First-principles data

| formula | space group | theory | result |
|---|---|---|---|
| tetragonal TaRh₃Sr₈O₁₆ | I-4 | r2SCAN | rhodium 4d occupation number per atom 7.0; Rh 4d-band center vs. EF (occupied states) -3.15 eV; tantalum 5d occupation number per atom 2.5; Ta 5d-band center vs. EF (occupied states) -5.13 eV; oxygen 2p occupation number per atom 5.1; O 2p-band center vs. EF (occupied states) -3.17 eV |
| tetragonal Al₄GaRhY | P4/mmm | r2SCAN | gallium 4p occupation number per atom 2.2; Ga 4p-band center vs. EF (occupied states) -3.07 eV; aluminum 3p occupation number per atom 2.0; Al 3p-band center vs. EF (occupied states) -3.66 eV |
| Zr2Ru5SnSi2 | P4/mbm | r2SCAN | zirconium 4d occupation number per atom 2.8; Zr 4d-band center vs. EF (occupied states) -2.73 eV; ruthenium 4d occupation number per atom 7.5; Ru 4d-band center vs. EF (occupied states) -2.75 eV; tin 5s occupation number per atom 1.2; Sn 5s-band center vs. EF (occupied states) -8.56 eV |
| YAlGe | P-6m2 | r2SCAN | germanium 4p occupation number per atom 3.1; Ge 4p-band center vs. EF (occupied states) -3.85 eV |
| orthorhombic SnPdNb₂ | Immm | r2SCAN | niobium 4d occupation number per atom 4.3; Nb 4d-band center vs. EF (occupied states) -2.05 eV; palladium 4d occupation number per atom 9.2; Pd 4d-band center vs. EF (occupied states) -3.61 eV; tin 5s occupation number per atom 1.2; Sn 5s-band center vs. EF (occupied states) -8.37 eV |
| hexagonal ScS | P6₃/mmc | r2SCAN | scandium 3d occupation number per atom 2.0; Sc 3d-band center vs. EF (occupied states) -3.34 eV; sulfur 3p occupation number per atom 4.8; S 3p-band center vs. EF (occupied states) -5.43 eV |
| C16H14F3N3O3 | P-1 | r2SCAN+rVV10 | nitrogen 2p occupation number per atom 3.1; occupied N 2p band center relative to the valence band maximum -5.77 eV; fluorine 2p occupation number per atom 5.0; occupied F 2p band center relative to the valence band maximum -6.60 eV |
| CdSO4·H2O | P21/c | r2SCAN | cadmium 4d occupation number per atom 10; occupied Cd 4d band center relative to the valence band maximum -5.96 eV; hydrogen 1s occupation number per atom 0.4; occupied H 1s band center relative to the valence band maximum -7.15 eV; sulfur 3p occupation number per atom 1.2; occupied S 3p band center relative to the valence band maximum -5.97 eV |
| BaAu2Zn6 | P4/mmm | r2SCAN | barium 5p occupation number per atom 6.0; Ba 5p-band center vs. EF (occupied states) -13.37 eV; gold 5d occupation number per atom 9.8; Au 5d-band center vs. EF (occupied states) -4.79 eV; zinc 3d occupation number per atom 10; Zn 3d-band center vs. EF (occupied states) -7.73 eV |
| tetragonal Y₅Si₃ | I4/mcm | r2SCAN | yttrium 4d occupation number per atom 2.1; Y 4d-band center vs. EF (occupied states) -1.96 eV; silicon 3p occupation number per atom 3.2; Si 3p-band center vs. EF (occupied states) -2.28 eV |
| triclinic CuGd₃O₆ | P-1 | r2SCAN | gadolinium 5d occupation number per atom 1.2; occupied Gd 5d band center relative to the valence band maximum -2.56 eV; gadolinium 4f occupation number per atom 7.1; occupied Gd 4f band center relative to the valence band maximum -2.27 eV; copper 3d occupation number per atom 9.0; occupied Cu 3d band center relative to the valence band maximum -3.10 eV |
| zircon-type YAsO₄ | - | r2SCAN | oxygen 2p occupation number per atom 4.9; occupied O 2p band center relative to the valence band maximum -1.98 eV |
| rhombohedral Sc₂AsSe | R-3m | r2SCAN | scandium 3d occupation number per atom 1.9; Sc 3d-band center vs. EF (occupied states) -3.29 eV; arsenic 4s occupation number per atom 1.6; As 4s-band center vs. EF (occupied states) -11.69 eV; arsenic 4p occupation number per atom 4.1; As 4p-band center vs. EF (occupied states) -3.54 eV |
| ZrNi6Ga | P4/mmm | r2SCAN | gallium 4p occupation number per atom 2.6; Ga 4p-band center vs. EF (occupied states) -4.33 eV |
| tetragonal AuCu₃Ca₂As₄ | P-4m2 | r2SCAN | copper 3d occupation number per atom 9.7; Cu 3d-band center vs. EF (occupied states) -3.29 eV; gold 5d occupation number per atom 9.7; Au 5d-band center vs. EF (occupied states) -5.04 eV; arsenic 4s occupation number per atom 1.8; As 4s-band center vs. EF (occupied states) -11.34 eV |
| rhombohedral Au₂AgPtBa₆ | R3 | r2SCAN | gold 5d occupation number per atom 9.9; Au 5d-band center vs. EF (occupied states) -4.74 eV |